First-principles data

r2SCAN+U gives Ba2FeScO6 [Fm-3m] (at 300 K) a phonon thermal conductivity of 8.4 W m⁻¹ K⁻¹, an isotopically pure κ_ph of 8.5 W m⁻¹ K⁻¹, a phonon thermal conductivity for a grain size of 100 nm of 5.4 W m⁻¹ K⁻¹, a lattice thermal diffusivity of 3.2 mm²/s, a volumetric heat capacity at constant volume of 2.65 MJ/(m³ K) and a heat-capacity-weighted phonon–phonon linewidth in per cent of frequency of 1.6.
r2SCAN gives Ba8Bi4Zr3O24 [I4/mmm] (remark: has imaginary modes; without LO-TO splitting) a maximum zone-center phonon frequency (no LO-TO splitting) of 772 cm-1.
HSE06 predicts that rock-salt indium mononitride has a computed lowest direct band-gap energy E_dir of 1.987 eV. In experiments on InN (P63mc), the band gap is 0.7 eV (approximate).
HSE06 gives rhombohedral NiPd(BO3)2 [R-3, no. 148] a computed smallest direct band-gap energy E_g,dir of 3.17 eV.
r2SCAN+SOC predicts that electrons in AuO [C2/c] (remark: The undoped crystal's own electrons and holes change the coefficient by 10 μV/K or more up to 10²¹ per cm³ at 300 K, up to 10²¹ at 600 K and up to 10²¹ at 900 K, and the second set's often at heavier doping and lower temperature too. Those values hang on the overlap, and on giving electrons and holes the same relaxation time. r2SCAN can close a real gap. HSE06 gives these bands a gap of 0.08 eV) has a peak τ-scaled power factor σS²/τ at 300 K of 5.0 ×10¹⁰ W/(m K² s), a peak τ-scaled power factor σS²/τ at 600 K of 13 ×10¹⁰ W/(m K² s) and a peak τ-scaled power factor σS²/τ at 900 K of 14 ×10¹⁰ W/(m K² s).
r2SCAN predicts that tetragonal WMnIr6 [P4/mmm, no. 123] has a d ln μ/d ln V of the magnetic moment μ of 0.71 and a B of 328 GPa.
r2SCAN gives trigonal LaYO2(CN2) [P3m1, no. 156] an elastic constant C11 of 166 GPa, an elastic constant C12 of 86.4 GPa, an elastic constant C13 of 82.8 GPa, an elastic constant C33 of 206 GPa, an elastic constant C44 of 7.4 GPa and an elastic constant C14 of -3.2 GPa.
r2SCAN predicts that Cr2O5 [Cmcm] has a magnetic transition temperature (MFA) of 376 K, a paramagnetic Curie–Weiss temperature of -191 K, a bandwidth of spin-wave excitations of 233 meV, a spin-wave velocity along the fastest direction of 56 km s⁻¹ and a minimum spin-wave velocity of 5.1 km s⁻¹. When Cr2O5 (phase not stated) is measured, the Curie-Weiss temperature is -140 K.
r2SCAN gives the tetragonal BaAg2Sn2 (1 0 1) surface [I4/mmm, no. 139] (terminated by a half-occupied layer of Ba over Ag) a surface formation energy of 0.70 J m⁻².
r2SCAN+rVV10 predicts that K2SrThTe4 [P2/m] has a hole effective mass along the b axis of 0.36 m₀, a m_h at 7° to [100] of 1.2 m₀ and a m* of holes at 7° from the normal to (001) of 2.9 m₀.
HSE06 gives Al3NAs2 [I-4m2] (at 12 GPa) a computed VBM–CBM gap of 1.35 eV.
r2SCAN+SOC gives holes in zavaritskite (BiOF) [P4/nmm] a Seebeck coefficient α for a doping density of 1e+18/cm³ at 300 K of 684 μV K⁻¹, a Seebeck coefficient α for a doping density of 1e+19/cm³ at 300 K of 485 μV K⁻¹, a Seebeck coefficient α for a doping density of 1e+20/cm³ at 300 K of 288 μV K⁻¹ and a Seebeck coefficient α for a doping density of 1e+21/cm³ at 300 K of 104 μV K⁻¹.
PBEsol+DMFT predicts that rhombohedral Mn6Si3Ge [R3m, no. 160] (at 3 GPa) has a largest screened d-shell local moment in the paramagnetic phase of 0.956 μ_B, a largest instantaneous d-shell magnetic moment of 2.128 μ_B and a quasi-particle mass in units of the bare band mass of 2.303.
r2SCAN with HSE06's shift predicts that amorphous As22Sb5Se73 (remark: a learned potential made the glass) has an index of refraction at 1550 nm of 2.887.
HSE06 predicts that rhombohedral AcRhH6 [R-3m, no. 166] (-3% biaxial strain in the (0001) plane, other dimensions held) has a lowest Γ-point phonon frequency excluding acoustic modes (imaginary reported as negative) of 98.93 cm-1.
r2SCAN gives Y2CoIr3Ge4 [P-4m2] a density of states at the Fermi level with spin-orbit coupling of 0.54 per eV per atom.
r2SCAN+U gives orthorhombic CaCr2O4 (calcium chromite) [Pnma, no. 62] a maximum phonon frequency of 709 cm-1, a highest Γ-point LO phonon wavenumber of 703 cm-1, an average phonon wavenumber of 394 cm-1, a Debye temperature Θ_D based on the mean phonon frequency ⟨ω⟩ of 756 K, a largest phonon band gap of 0 cm-1 and a zero-point energy of 73.3 meV atom⁻¹.
r2SCAN gives orthorhombic V2O5 (divanadium pentoxide) [Pbam, no. 55] an energy separation ΔE to the next valence band of 0.18 eV.
r2SCAN+SOC gives K2PtCl6-type rubidium hexachlorotellurate(IV) a valence-band spin splitting of 0.00 meV, a valence-band spin-splitting constant of 0.00 eV Å, a conduction-band spin splitting of 0.00 meV and a k-linear conduction-band spin-splitting coefficient of 0.00 eV Å.
r2SCAN gives orthorhombic ZrCu2 [Cmcm, no. 63] a lowest Γ-point phonon frequency excluding acoustic modes (imaginary reported as negative) of 65.53 cm-1.
learned potential, on a structure that it relaxed and DFT didn't predicts that the (15-3) surface of Na5Ta12N20 [C2/m] has an oxygen adsorption energy predicted by a machine-learning interatomic potential on a structure optimised by the potential rather than by DFT of -1.13 eV.
r2SCAN gives hexagonal MgTi4InN2 [P-6m2, no. 187] (remark: metallic, and in good metals electrons carry most of the heat) an electronic thermal conductivity from the Wiedemann–Franz law at 300 K of 11 W m⁻¹ K⁻¹, a ratio of bulk modulus to shear modulus of 1.42, a compressional wave velocity of 6.88 km s⁻¹, a shear sound velocity of 4.15 km s⁻¹, an average elastic wave velocity v_m of 4.58 km s⁻¹, a Debye temperature of 560 K and a minimum lattice thermal conductivity of 1.4 W m⁻¹ K⁻¹.
SCAN+rVV10 predicts that Na substituting for Sr (next to 6 Au and 12 Pd) in Sr2Pd5Au5 [Pmmm] (1 in 4) has an electronic density of states near the Fermi level (within about 0.4 eV) of 0.515 states/eV per atom.
HSE06 predicts that the (B_Ga + B_Ga) complex in zinc-blende gallium monoarsenide [F-43m, no. 216] has a complex binding energy for B_Ga⁰ + B_Ga⁰ ⇌ (B_Ga–B_Ga)⁰ (positive = bound) of -0.15 eV.
r2SCAN shifted to the HSE06 gap predicts that monoclinic Cs3Nd2DyO6 [C2/m, no. 12] has a refractive index along c* at a wavelength of 589 nm of 1.91, a n (E ∥ a, λ = 589 nm) of 1.98 and a b-axis refractive index at 589 nm of 1.98.
r2SCAN gives the hexagonal Sc2Fe3Al (10-11) surface [P6_3/mmc, no. 194] (terminated by a half-occupied layer of Al over ScFe) an isotropic part of the surface stress tensor (positive for tension) of 1.1 N/m.
HSE06+SOC gives electron carriers in alpha-lithium nitridovanadate a peak τ-scaled power factor σS²/τ at 300 K of 6.5 ×10¹⁰ W/(m K² s), a peak τ-scaled power factor σS²/τ at 600 K of 16 ×10¹⁰ W/(m K² s) and a peak τ-scaled power factor σS²/τ at 900 K of 26 ×10¹⁰ W/(m K² s).
BEEF-vdW predicts that cubic CrRu3 [Pm-3m, no. 221] has an atomic volume of 13.5 Å³ per atom.
HSE06+BSE gives BaAl2Si2O8 [P-3] an E_b^exc of the direct-exciton ground state of 1.093 eV, a lowest optically allowed excitonic transition energy of 5.784 eV and an index of refraction n at a wavelength of 589 nm accounting for electron-hole attraction of 1.682. Experiment gives BaAl2Si2O8 (celsian, C2/c) a refractive index of 1.59 (at 589 nm, single listed value).
r2SCAN predicts that C14 SrMg2 [P6_3/mmc, no. 194] has a σ_abs/V for a small spherical nanoparticle in water at λ = 400–700 nm of 32 μm²/μm³ and a σ_abs/V for a small spherical nanoparticle in water at λ = 700–1350 nm of 3.1 μm²/μm³.
r2SCAN+rVV10 shifted to the HSE06 gap predicts that Cs3Sb2Br9 [P-3m1] has a computed absorption threshold measured from the band-gap energy of 0.05 eV, a direct-transition absorption onset at α = 10 × 10⁴ cm⁻¹ of 2.74 eV, an absorption coefficient at 589 nm from direct transitions of 0.00 per μm and a theoretical maximum power conversion efficiency of a 0.5 μm thick solar cell from direct absorption of 13.3 %.
LDA+U gives tetragonal PdFeOTe [P4/nmm, no. 129] (at 4.5 GPa) a net magnetization of 1.02 Bohr magnetons per atom.